DFT results

| Formula | Space group | Case | Theory | Remark | Result | experiment |
|---|---|---|---|---|---|---|
| RbCu₃Se₂ (rubidium copper selenide) | P3̄m1 | - | r2SCAN+rVV10 | - | Rb c-axis RMS displacement at 298 K 0.191 angstrom; rms thermal displacement of Rb atoms normal to the c axis at 298 K 0.165 angstrom; Cu c-axis RMS displacement at 298 K 0.180 angstrom; rms thermal displacement of Cu atoms normal to the c axis at 298 K 0.152 angstrom; Se c-axis RMS displacement at 298 K 0.152 angstrom; rms thermal displacement of Se atoms normal to the c axis at 298 K 0.159 angstrom | - |
| LaZnFe₂O₆ (lanthanum zinc iron oxide) | Pm | - | r2SCAN+U | - | lanthanum 5d occupation number per atom 1.2; occupied La 5d band center relative to the valence band maximum -3.25 eV; lanthanum 4f occupation number per atom 0.2; occupied La 4f band center relative to the valence band maximum -2.22 eV; zinc 3d occupation number per atom 9.9; occupied Zn 3d band center relative to the valence band maximum -5.03 eV | - |
| Co₂ZnB (cobalt zinc boride) | C2/m | - | r2SCAN+rVV10 | - | magnetization M 0.00 μB per atom | - |
| La14MgAl | P4/mmm | - | r²SCAN | - | Pugh's ratio B/G 1.62; longitudinal sound velocity 2.89 km s⁻¹; S-wave velocity VS 1.68 km s⁻¹; average acoustic velocity 1.86 km s⁻¹; θ_Debye 170 K; κph,min 0.33 W/m-K | - |
| Cu₂Ge₃As₂Te₂ | Cmc2₁ | - | r2SCAN+rVV10 | - | magnetization M 0.00 μB per atom | - |
| intermetallic Zr₂Rh₄In₃ | C2/m | - | r²SCAN | - | indium 5p occupation number per atom 2.2; occupied In 5p band center relative to the Fermi level -3.55 eV | - |
| intermetallic La₂Au₂Zn₃ | C2/m | - | r²SCAN | - | optical absorption per unit volume of a small spherical particle in water between 400 and 700 nm 23 μm²/μm³; optical absorption per unit volume of a small spherical particle in water between 700 and 1350 nm 4.2 μm²/μm³ | - |
| intermetallic AuAg | Pmma | - | RPA@r2SCAN | doubtful: it includes the strain energy of another functional's geometry | formation energy per atom -0.05 eV/atom | Ag0.5Au0.5 (alloy, Fm-3m): formation enthalpy = -0.95 kcal/mol (solid solution) |
| RbCu₂F₄ (rubidium copper fluoride) | C2/c | - | r2SCAN+U | - | ΔE_hull 110 meV per atom; crystallographic density Dx 4.55 g/cm3 | - |
| intermetallic Nb₃Ru₄In | R3̄m | Pt_Ru (next to 1 In, 7 Nb and 6 Ru), 1 in every 16 substituted | r²SCAN | - | lattice parameter a 4.468 angstrom; lattice parameter c 22.18 angstrom; average of the 14 shortest interatomic distances from the doping site 2.977 angstrom; per-atom volume change ΔV/V0 0.611 % | - |
| AlSb (aluminum antimonide) | F4̄3m | - | SCAN | - | longitudinal elastic wave velocity 4.86 km s⁻¹; transverse sound velocity vt 2.78 km s⁻¹; θ_Debye 297 K | longitudinal speed of sound = 4.91 km/s, transverse speed of sound = 2.84 km/s, Debye temperature = 292 K |
| Ti4IrCo | P4/mmm | - | AM05+SOC | - | DOS within ~0.2 eV of EF 0.657 states/eV per atom | - |
| intermetallic Ni₂AuIn | P4/mmm | - | optB88-vdW | - | cell volume per atom 14.8 Å³ per atom | - |
| intermetallic Mo₂IrNi | I4/mmm | - | HSE | doubtful: it includes the strain energy of another functional's geometry | formation energy per atom -0.07 eV/atom | - |
| H₄CoO₂Br₂ | C2/m | Oᵢ⁰, pure-element reservoirs, 27-atom supercell | SCAN+rVV10 | doubtful: it includes the strain energy of another functional's geometry | defect formation energy 0.40 eV | - |
| Al₂Ca₄Si₂O₁₁ | C2 | negative charge carriers (e⁻) | HSE06 with spin–orbit coupling | - | (S²σ/τ)_max at room temperature 2.8 ×10¹⁰ W/(m K² s); (S²σ/τ)_max at T = 600 K 7.8 ×10¹⁰ W/(m K² s); (S²σ/τ)_max at T = 900 K 15 ×10¹⁰ W/(m K² s) | - |
| Sr₃TiAl₂O₉ (strontium titanium aluminum oxide) | P3̄m1 | (0001) biaxial strain, ε = -1% | r²SCAN | - | relative change in the (0001) interplanar spacing 0.641 % | - |
| La(CO₃)(OH) | P2₁2₁2₁ | - | r²SCAN | - | mh* along a 2.6 m_0; hole effective mass along b 5.0 m_0; c-axis hole effective mass 25 m_0 | - |
| SO₂ | P2₁2₁2₁ | under +1.5% shear between [001] and [010] | rVV10 | - | strain-induced change in total energy 0.121 meV per atom; τ_shear 0.150 GPa | - |
| ScAl | P4/mmm | - | r²SCAN | - | TN 130 K; TMF 185 K; Curie–Weiss temperature 105 K; width of the magnon spectrum 513 meV | - |
| MgZn₂O₃ (magnesium zinc oxide) | Imm2 | evaluated at temperature T = 300 K | r²SCAN | - | lattice thermal conductivity κL in the a direction 40 W/m-K; lattice contribution to the b-axis thermal conductivity 29 W/m-K; lattice part of the thermal conductivity along c 32 W/m-K | - |
| intermetallic Mg₂Pd₂Zn₁₅ | R3̄m | - | r²SCAN | - | unscreened plasma energy of the conduction electrons 4.64 eV; lowest plasmon energy 12.13 eV; plasmonic figure of merit −ε′/ε″ at 633 nm 0.82; solar absorptivity of the opaque material 24 %; luminous transmittance of a 10 nm thick film 15 %; width of the hyperbolic region 0.00 eV | - |
| MgZnSi2As4 | I-4 | electrons | r2SCAN with spin–orbit coupling | - | (S²σ/τ)_max at room temperature 14 ×10¹⁰ W/(m K² s); (S²σ/τ)_max at T = 600 K 44 ×10¹⁰ W/(m K² s); (S²σ/τ)_max at T = 900 K 82 ×10¹⁰ W/(m K² s) | - |
| Fm-3m TiN(100) on I41/a SrAu2O4(101) | - | - | r2SCAN+rVV10 with HSE06 band edges | this method failed a lab check: a barrier's change between two metals on one substrate | electron barrier height 1.39 eV; hole barrier height 1.74 eV | - |